[r²SCAN+SOC] As1 Cu1 O3 [R-3], electrons (remark: The undoped crystal's own electrons and holes change the coefficient by 10 μV/K or more up to 10²⁰ per cm³ at 300 K, up to 10²⁰ at 600 K and up to 10²⁰ at 900 K, and the second set's often at heavier doping and lower temperature too. Those values hang on the overlap, and on giving electrons and holes the same relaxation time. r2SCAN can close a real gap. HSE06 gives these bands a gap of 0.80 eV): Seebeck coefficient at 900 K (doping 1e+18 per cm³) = -66 μV/K, Seebeck coefficient at 900 K (doping 1e+19 per cm³) = -66 μV/K, Seebeck coefficient at 900 K (doping 1e+20 per cm³) = -64 μV/K